Computed values

- Au1 La1 O3 [Pnma, #62]: r2SCAN, of the electrons alone, at long wavelengths optical refractive index 2.377, n_max − n_min 0.353
- RbNa(BF4)2 [P-3]: r2SCAN, of the electrons alone, at long wavelengths optical refractive index 1.307, n_max − n_min 0.002
- LiBeN [P21/c]: r2SCAN, of the electrons alone, at long wavelengths optical refractive index 2.028, n_max − n_min 0.148
- Sr2NF [R-3m]: r2SCAN, of the electrons alone, at long wavelengths optical refractive index 2.065, n_max − n_min 0.178
- ZIF(Zn) with Cl at ligand site 2 and F at sites 4 and 5: PBE-D3 refraction index 1.358, static dielectric constant 2.13, theoretical density 1.38 g/cc
- Al1 Mg2 O6 Ta1 [R3, #146]: r2SCAN, of the electrons alone, at long wavelengths optical refractive index 1.884, n_max − n_min 0.090
- Ag1 Bi1 P2 S6 [P2₁, #4]: r2SCAN, of the electrons alone, at long wavelengths optical refractive index 2.729, n_max − n_min 0.177
- potassium hexafluorogermanate [P6₃mc, #186]: r2SCAN, of the electrons alone, at long wavelengths optical refractive index 1.410, n_max − n_min 0.008; vs observed: K2GeF6 (P-3m1): refractive index = 1.383 (at 589 nm, middle principal value)
- BaSnGe3O9 [P-6c2]: r2SCAN, of the electrons alone, at long wavelengths optical refractive index 1.741, n_max − n_min 0.005
- Au1 C3 N3 Zn1 [Aem2, #39]: r2SCAN, of the electrons alone, at long wavelengths optical refractive index 1.677, n_max − n_min 0.154
- potassium stannate [Pnma, #62]: r2SCAN, of the electrons alone, at long wavelengths optical refractive index 1.714, n_max − n_min 0.124
- La3SbO7 [Cmcm]: r2SCAN, of the electrons alone, at long wavelengths optical refractive index 2.045, n_max − n_min 0.036
- osarsite (OsAsS) [P21/c]: r2SCAN, of the electrons alone optical refractive index 3.976, n_max − n_min 0.194
- lithium monoarsenide [P2₁/c, #14]: r2SCAN, of the electrons alone, at long wavelengths optical refractive index 3.411, n_max − n_min 0.133
- B1 Bi1 F6 [P1, #1]: r2SCAN, of the electrons alone, at long wavelengths optical refractive index 1.584, n_max − n_min 0.108
- NaOH [Pmn21]: r2SCAN, of the electrons alone, at long wavelengths optical refractive index 1.473, n_max − n_min 0.014; vs observed: NaOH (orthorhombic, Cmcm): refractive index = 1.457 (at 589 nm, least principal value)
- LiLuO2 [I41/amd]: r2SCAN, of the electrons alone optical refractive index 1.910, n_max − n_min 0.016
- thallium perrhenate [Pnma, #62]: r2SCAN, of the electrons alone, at long wavelengths optical refractive index 1.821, n_max − n_min 0.031
- Ge1 Sb2 Se4 [R3̄m, #166]: r2SCAN, of the electrons alone optical refractive index 4.576, n_max − n_min 1.777
- Al1 Ca1 Li1 N2 [P2₁/c, #14]: r2SCAN, of the electrons alone, at long wavelengths optical refractive index 2.195, n_max − n_min 0.078
- Ba3W2O9 [R-3c]: r2SCAN, of the electrons alone, at long wavelengths optical refractive index 1.977, n_max − n_min 0.027
- SrO [P-6m2]: r2SCAN, of the electrons alone, at long wavelengths optical refractive index 1.906, n_max − n_min 0.071; vs observed: SrO (Fm-3m): refractive index = 1.87 (at 589.3 nm, 293 K)
- O13 S4 Sr1 [P1, #1]: r2SCAN, of the electrons alone, at long wavelengths optical refractive index 1.474, n_max − n_min 0.089
- Be1 F6 K2 Mg1 [Fm3̄m, #225]: r2SCAN, of the electrons alone, at long wavelengths optical refractive index 1.463, n_max − n_min 0.000